First-principles data

MgSc2GeO6 (P-3m1) / LDA+SOC / atomic volume: 11.3 A^3/atom
Co2MnSe4 (C2/m), at 600 K / r2SCAN / phonon frequency below which 50% of the heat is carried: 66 1/cm / phonon frequency below which 90% of the heat is carried: 139 1/cm
Sr5CaSe6 (C2/m) / r2SCAN+rVV10 / electron DOS effective mass: 0.97 m_0 / effective density of states in the conduction band at 300 K: 2.4e+19 per cm³ / spacing of the two lowest CBs: 0.58 eV / mh*: 0.81 m_0 / mdh*: 1.6 m_0 / effective DOS Nv (T = 300 K): 5.2e+19 per cm³
Ag2NiAlF7 weberite / r2SCAN+U and HSE06 (remark: has imaginary modes) / ε∞: 2.42 / refractive index: 1.55 / refractive index anisotropy (Δn): 0.010 / reflectivity below the band gap: 0.047 / electronic polarizability αe: 10.5 Å³ per formula unit / wavenumber of the highest-lying longitudinal polar phonon: 682 1/cm
V7Ir (Im-3m) / r2SCAN+DMFT at 600 K with a fixed double counting (remark: with mostly assumed scattering) / paramagnetic DMFT electronic thermal conductivity at 600 K: 67.8 W/(m·K)
a-Si15.9Ca14.7B11.3O47N11 / r2SCAN+rVV10 (remark: a learned potential made the glass) / site-averaged B Born charge: 1.99 e / site-averaged Ca Born charge: 2.37 e / site-averaged N Born charge: -2.07 e / site-averaged O Born charge: -1.80 e / site-averaged Si Born charge: 3.12 e
FeCo3B2 (Fmm2) / SOGGA / mean density of states in a window of roughly ±0.2 eV centred on EF: 1.021 states/eV per atom / spin polarization near the Fermi level: -52.67 % / maximum spin magnetic moment on a single atom: 2.182 μ_B
thallium monosulfide (TlS) (I4/mcm), at the lattice parameters of TlSe / PBEsol (remark: without LO-TO splitting) / highest optical phonon frequency at Γ: 285 1/cm
RbGdMnSe3 (Cmcm) / r2SCAN+rVV10 / spacing between the uppermost valence band and the next one of like spin: 0.00 eV
CaSeO4 (I41/a), N on O's site / r2SCAN with HSE06 band edges (remark: further charges may be stable) / (0/-) thermodynamic transition level above the valence band edge: 2.88 eV / (0/-) thermodynamic transition level below the conduction band edge: 2.89 eV
Cu2MnAl Heusler alloy (Fm-3m) / revPBE / formation energy: -0.14 eV/atom
In2SbP (I-42d), at 600 kelvin / r2SCAN+rVV10 / frequency ω at which the normalized cumulative κL of 100 nm grains reaches 50%: 45 1/cm / frequency ω at which the normalized cumulative κL of 100 nm grains reaches 90%: 115 1/cm
Pna21 BiInO3(110) on Fd-3m Si(100) / r2SCAN+rVV10 with HSE06 band edges / barrier height for holes going from BiInO3 to Si: -1.61 eV / barrier height for electrons going from Si to BiInO3: 1.11 eV
In0.4375Al0.125Ga0.4375P/Ge on Ge(110) / HSE06+SOC / barrier height for holes going from In0.4375Al0.125Ga0.4375P to Ge: -1.095 eV / calculated band gap of In0.4375Al0.125Ga0.4375P: 2.121 eV / calculated band gap of Ge: 0.716 eV
Lu3Rh9Sn3Si2 (P-62m) / r2SCAN / electron occupation of the 5s subshell per tin atom: 1.3 / occupied Sn 5s band centre relative to EF: -8.64 eV / electron occupation of the 5p subshell per tin atom: 2.6 / occupied Sn 5p band centre relative to EF: -3.96 eV / electron occupation of the 3p subshell per silicon atom: 2.7 / occupied Si 3p band centre relative to EF: -4.70 eV
sodium selenate (Na2SeO4) (Cmcm), +1.5% strain applied along the [010] axis / LDA / effective mass of electrons: 0.52 m_0